DFT results

| Crystal | Symmetry | Theory | Result |
|---|---|---|---|
| hafnium nickel germanide (HfNiGe) | F4̄3m | PET-OMAD-S (machine-learned potential) | unit-cell volume (Z = 4) 194.4 Å³ |
| AgHg₂InSe₃S | Cm | PET-OMat-S+D3(BJ) (machine-learned potential) | unit-cell volume (Z = 2) 442.4 Å³ |
| RhSiSb | C2/m | r²SCAN+rVV10 | unit-cell volume (Z = 52) 2966 Å³ |
| iron ruthenium silicide (Fe₅Ru₄Si₃) | Imm2 | SevenNet-0 (machine-learned potential) | unit-cell volume 297.7 Å³; number of formula units Z 2 |
| Al2STe2 | Imm2 | SCAN | unit-cell volume 292.9 Å³; number of atoms in the cell 10; volume per atom 29.29 Å³ |
| platinum boride (Pt₂B) | Pnnm | r²SCAN+SOC | unit-cell volume 78.38 Å³; number of atoms in the cell 6 |
| vanadium tungsten oxide (VWO₅) | P4/n | HSE06+D3(BJ) | unit-cell volume 185.1 Å³; number of atoms in the cell 14; volume per atom 13.22 Å³ |
| silver aluminum sulfide (AgAlS₂) | R3̄m | DFT-HSE06 | unit-cell volume (hexagonal axes) 237.2 Å³; number of formula units Z 3 |